Calculated properties

According to revPBE, cubic PbHfO3 in Pm-3m has a unit cell volume (Z = 1) of 73.00 Å³.

At the DFT (PBEsol) level, La4Ni2Zn2BC in I4/mmm shows a unit cell volume of 419.4 Å³, a number of formula units Z of 2 and a volume per atom of 20.97 Å³.

According to r2SCAN meta-GGA, CdSe in C2/m has a unit cell volume of 91.89 Å³ and a number of formula units Z of 2.

At the PBE+rVV10L level, fct FePt shows a unit cell volume of 27.69 Å³, a number of atoms in the cell of 2 and a volume per atom of 13.84 Å³.